First-principles data

Compound & Space group & Method & Remark & B/G & Longitudinal wave speed c$_{L}$ [km s⁻¹] & S-wave velocity V$_{S}$ [km s⁻¹] & Average sound velocity [km s⁻¹] & Debye temperature θ$_{D}$ [K] & Theoretical minimum κ$_{L}$ [W m⁻¹ K⁻¹] \\
\hline
Bi1 Cu4 Fe1 Pb1 S6 & Pmc2$_{1}$ & r²SCAN & - & 2.42 & 4.16 & 2.15 & 2.40 & 267 & 0.65 \\
Ge1 Pt3 Sr1 & I4mm & r²SCAN & metallic, and in good metals electrons carry most of the heat & 2.91 & 3.91 & 1.90 & 2.13 & 237 & 0.60 \\